[r2SCAN+rVV10 shifted to the HSE06 gap] Pu₂OBr₃ (space group C2/m): refractive index at long wavelengths = 2.73, electronic permittivity = 7.46, refractive index at 589 nm = 1.86, birefringence at long wavelengths = 0.804, birefringence at 589 nm = 1.034, onset of direct absorption at 1 per μm = 0.94 eV
[HSE06+SOC] YTeO₆N (space group Cmce), conduction-band electrons (remark: The electrons are so heavy that they may hop rather than move in bands, which the calculation assumes): Seebeck coefficient at 300 K (doping 1e+18 per cm³) = -736 μV/K, Seebeck coefficient at 300 K (doping 1e+19 per cm³) = -538 μV/K, Seebeck coefficient at 300 K (doping 1e+20 per cm³) = -342 μV/K, Seebeck coefficient at 300 K (doping 1e+21 per cm³) = -155 μV/K
[r2SCAN+DMFT at 600 K with a fixed double counting] CoMo (space group P4/mmm), double counting: fixed, bands: r2scan, kelvin: 600: magnetic ions' share of the states at the poorer edge of the gap by DMFT, taken as 0 if there is no gap or a wide band sets it = 0.00 %
[MACE-MPA-0 (machine-learned potential)] Cu₄MnSc₅ (101) surface (space group P4/mmm), d_slab = 12.5 Å: surface energy = 1.45 J/m²
[r²SCAN] CuPtTa (space group Imm2): volume = 14.8 Å³ per atom
[r2SCAN+U] BaU2O7 (space group I4/mmm): formation energy = -3.17 eV per atom [measured: BaU2O7 (I41/amd): formation enthalpy = -3237.2 kJ/mol (298.15 K, solution calorimetry)]
[r2SCAN+rVV10] rhombohedral Ni₃C(101̄4)/cubic K₂SiF₆(110) junction: shortest distance across = 2.11 Å, interface dipole = 0.76 eV
[r²SCAN] InPtPdMg (space group F4̄3m): mean Bader charge (Mg) = 1.63 e, mean Bader charge (Pd) = -0.79 e, mean Bader charge (Pt) = -1.50 e, mean Bader charge (In) = 0.67 e
[PBEsol] Al₂Pt₂La (space group P4/nmm): density of states within about 0.2 eV of the Fermi level = 0.774 states/eV per atom
[r²SCAN] Sn₃InAg₄Sr₂ (space group P4̄m2), Sn-119 Mossbauer data: mean isomer shift against CaSnO3 or SnO2 = 1.98 mm/s
[r2SCAN+rVV10 with HSE06 band edges] tungstenite (tungsten(IV) sulfide) (space group P6₃/mmc), tungsten monovacancy: transition level above valence band (-2/-3) = 1.58 eV, transition level below conduction band (-2/-3) = 0.08 eV
[r2SCAN+SOC] C₄H₆CdO₂S₄ (space group C2/c): valence spin splitting = 0.00 meV, valence spin splitting coefficient α = 0.00 eV Å, conduction spin splitting = 0.00 meV, conduction spin splitting coefficient α = 0.00 eV Å